Computed values

With r2SCAN, we obtain for a nearest-neighbor Hᵢ–B_{Si} pair in α-quartz SiO₂ in P3₂21 (remark: B_Si–H_i(-2) is lower with its parts further apart; the host may rearrange around B_Si–H_i(-2)) a metastable (−2/−1) defect level above the top of the valence band of 5.15 eV. Calculations on a nearest-neighbor Hᵢ–Al_{La} pair in hexagonal La₂O₃ with r2SCAN yield a metastable (0/+1) defect level above the top of the valence band of 3.90 eV and a metastable (−1/0) defect level above the top of the valence band of 1.75 eV. Calculations on a nearest-neighbor Mg_{Hf}–La_{Hf} pair in monoclinic HfO₂ in P2₁/c with HSE06 (remark: the host may rearrange around La_Hf–Mg_Hf(+2)) yield a metastable (+1/+2) defect level above the top of the valence band of 0.45 eV and a metastable (+1/+2) defect level below the bottom of the conduction band of 5.24 eV. With HSE06, we obtain for a nearest-neighbor Hᵢ–B_{Si} pair in sinoite (Si₂N₂O) (remark: B_Si–H_i(-2) is lower with its parts further apart) a metastable (−2/−1) defect level above the top of the valence band of 3.95 eV and a metastable (−2/−1) defect level below the bottom of the conduction band of 2.65 eV. Calculations on a nearest-neighbor Mg_{Al}–C_{N} pair in 2H-AlN with r2SCAN yield a metastable (+2/+3) defect level above the top of the valence band of 0.26 eV, a metastable (+1/+2) defect level above the top of the valence band of 0.12 eV and a metastable (0/+1) defect level above the top of the valence band of -0.01 eV. Calculations on Y on Zr's site next to Y on Zr's site in monoclinic ZrO2 in P21/c with r2SCAN yield a metastable (−1/0) defect level above the top of the valence band of 0.49 eV and a metastable (−2/−1) defect level above the top of the valence band of 0.20 eV. Calculations on a nearest-neighbor Hᵢ–Vac_{Ga} pair in beta-Ga₂O₃ in C2/m with HSE06 (remark: v_Ga–H_i can rearrange into a lower defect) yield a metastable (−1/0) defect level above the top of the valence band of 1.09 eV and a metastable (−1/0) defect level below the bottom of the conduction band of 3.10 eV. With r2SCAN, we obtain for Nb on Sn's site next to a vacancy of O in rutile SnO2 in P42/mnm a metastable (+2/+3) defect level above the top of the valence band of 1.28 eV and a metastable (+1/+2) defect level above the top of the valence band of 1.36 eV. With HSE06, we obtain for a nearest-neighbor Si_{N}–Mg_{Si} pair in beta-Si₃N₄ a metastable (+2/+3) defect level above the top of the valence band of 2.37 eV, a metastable (+2/+3) defect level below the bottom of the conduction band of 3.40 eV, a metastable (+1/+2) defect level above the top of the valence band of 1.60 eV and a metastable (+1/+2) defect level below the bottom of the conduction band of 4.18 eV.